Simulation summary

orthorhombic NiCoP [Pnma, #62] was studied in DFT (r2SCAN), where its lightness (L*) equals 77, its CIELAB a* equals 2, its color parameter b* equals 5 and its chroma (C*_ab) equals 5.
Within DFT (r2SCAN), monoclinic Zn₃Pd₂Mg [C2/m, #12] is found to have a lightness (L*) of 85, a CIELAB a* of 1, a color parameter b* of 10 and a chroma (C*_ab) of 10.
Within DFT (r2SCAN), tetragonal InPt₂Ca₅ [I4/mcm, #140] is found to have a lightness (L*) of 80, a CIELAB a* of 1, a color parameter b* of 4 and a chroma (C*_ab) of 4.
Within DFT (r2SCAN), orthorhombic RhMgSi₃ [Imm2, #44] is found to have a lightness (L*) of 80, a CIELAB a* of 3, a color parameter b* of 0.00 and a chroma (C*_ab) of 3.